| Formula | Symmetry | System | Method | Sommerfeld parameter γ [mJ/(mol K²)] |
|---|---|---|---|---|
| Hf2Ta3VC6 | P3m1 | - | PBEsol+DMFT | 8.33 |
| CoIrAl2 | I4/mmm | - | PBEsol+DMFT | 5.888 |
| TaRh2Al | P4/mmm | in the WRh2Al lattice | PBEsol+DMFT | 4.372 |
| TaV2S4Se2 | P3m1 | - | PBEsol+DMFT | 34.128 |
| Co6PtNi | C2/m | ε_[100] = -2.4%, uniaxial | PBEsol+DMFT | 122.00 |
| WNbAs2P2 | Cm | - | PBEsol+DMFT | 6.270 |
| CaRhSiN | P4/nmm | - | PBEsol+DMFT | 0.824 |
| Sc4TiIr5 | P4/mmm | - | PBEsol+DMFT | 9.78 |
| MoFe4Au | F-43m | (001) biaxial strain, ε = +2% | PBEsol+DMFT | 92.64 |
| CoAgInSb | Pmn21 | on the lattice of CoNiInSb | PBEsol+DMFT | 5.396 |
| LaNiSb2 | P4/nmm | - | PBEsol+DMFT | 7.040 |
| FeIr2Zn | P4/mmm | +1% biaxial strain in the (001) plane | PBEsol+DMFT | 34.424 |
| LaPd4Al | Cmmm | - | PBEsol+DMFT | 3.888 |
| Co3Ag2Ni | C2/m | - | PBEsol+DMFT | 139.44 |
| Ti3Ir3Si2Ge | P-6 | - | PBEsol+DMFT | 21.609 |
| WMoPt2 | Cmmm | - | PBEsol+DMFT | 8.452 |